DFT results

At the r²SCAN level, Ca₃AlP₃ in P2₁/c, #14 shows an elastic stiffness C44 of 31.8 GPa, an elastic stiffness C55 of 32.5 GPa, an elastic stiffness C66 of 32.0 GPa, an elastic stiffness C15 of -15.5 GPa, an elastic stiffness C25 of 2.2 GPa and an elastic stiffness C35 of -2.0 GPa. At the r²SCAN level, CaNiCu in Cm, #8 shows an elastic stiffness C44 of 60.9 GPa, an elastic stiffness C55 of 20.3 GPa, an elastic stiffness C66 of 20.7 GPa, an elastic stiffness C15 of 0.7 GPa, an elastic stiffness C25 of 2.0 GPa and an elastic stiffness C35 of 4.6 GPa. At the r²SCAN level, In2Al in C2/c shows an elastic stiffness C44 of 7.8 GPa, an elastic stiffness C55 of 10.9 GPa, an elastic stiffness C66 of 9.5 GPa, an elastic stiffness C15 of 0.1 GPa, an elastic stiffness C25 of 1.1 GPa and an elastic stiffness C35 of -3.5 GPa. At the r²SCAN level, praseodymium(III) arsenate in I4₁/a, #88 shows an elastic stiffness C16 of -28.7 GPa. According to r2SCAN+U, NiP₂O₇ in P2₁, #4 has an elastic stiffness C44 of 82.0 GPa, an elastic stiffness C55 of 48.7 GPa, an elastic stiffness C66 of 77.3 GPa, an elastic stiffness C15 of -19.6 GPa, an elastic stiffness C25 of -29.1 GPa and an elastic stiffness C35 of -12.7 GPa. According to r²SCAN, Ca3Ag2Zn2P4 in P-3m1 has an elastic stiffness C11 of 148 GPa, an elastic stiffness C12 of 60.3 GPa, an elastic stiffness C13 of 32.6 GPa, an elastic stiffness C33 of 102 GPa, an elastic stiffness C44 of 35.8 GPa and an elastic stiffness C14 of -1.0 GPa. According to r²SCAN, beta-NbPd₃ in Pmmn, #59 has an elastic stiffness C44 of 78.0 GPa, an elastic stiffness C55 of 79.8 GPa and an elastic stiffness C66 of 64.1 GPa. According to r²SCAN, strontium thioaluminate in Cccm, #66 has an elastic stiffness C11 of 127 GPa, an elastic stiffness C12 of 20.6 GPa, an elastic stiffness C13 of 20.7 GPa, an elastic stiffness C22 of 61.2 GPa, an elastic stiffness C23 of 21.6 GPa and an elastic stiffness C33 of 64.2 GPa. According to r2SCAN+rVV10, C₁₂H₈O₁₀P₂W₂ in P1̄, #2 has an elastic stiffness C11 of 20.1 GPa, an elastic stiffness C12 of 4.8 GPa, an elastic stiffness C13 of 7.4 GPa, an elastic stiffness C22 of 21.4 GPa, an elastic stiffness C23 of 10.3 GPa and an elastic stiffness C33 of 25.0 GPa. At the r²SCAN level, Y₃Rh₂Ga₄ in C2/m, #12 shows an elastic stiffness C11 of 149 GPa, an elastic stiffness C12 of 83.8 GPa, an elastic stiffness C13 of 51.9 GPa, an elastic stiffness C22 of 140 GPa, an elastic stiffness C23 of 86.9 GPa and an elastic stiffness C33 of 131 GPa. At the r²SCAN level, VAl₂₈ in I4̄3m, #217 shows an elastic stiffness C11 of 140 GPa, an elastic stiffness C12 of 59.6 GPa and an elastic stiffness C44 of 13.8 GPa. According to r²SCAN, Zn₂InTaN₄ in Pmn2₁, #31 has an elastic stiffness C44 of 55.8 GPa, an elastic stiffness C55 of 57.4 GPa and an elastic stiffness C66 of 63.1 GPa. At the r²SCAN level, DyCu₂Ge₂ in I4/mmm, #139 shows an elastic stiffness C11 of 194 GPa, an elastic stiffness C12 of 60.5 GPa, an elastic stiffness C13 of 79.7 GPa, an elastic stiffness C33 of 190 GPa, an elastic stiffness C44 of 69.8 GPa and an elastic stiffness C66 of 52.9 GPa. According to r²SCAN, La₅Sn₃Br in P6₃/mcm, #193 has an elastic stiffness C11 of 111 GPa, an elastic stiffness C12 of 38.5 GPa, an elastic stiffness C13 of 32.8 GPa, an elastic stiffness C33 of 71.3 GPa and an elastic stiffness C44 of 32.2 GPa. At the r²SCAN level, Cr₈Ru in I4/mmm, #139 shows an elastic stiffness C11 of 289 GPa, an elastic stiffness C12 of 53.4 GPa, an elastic stiffness C13 of 39.5 GPa, an elastic stiffness C33 of 318 GPa, an elastic stiffness C44 of 108 GPa and an elastic stiffness C66 of 115 GPa. According to r²SCAN, RuP₃ in P1̄, #2 has an elastic stiffness C45 of -7.8 GPa, an elastic stiffness C46 of 4.5 GPa and an elastic stiffness C56 of 0.7 GPa.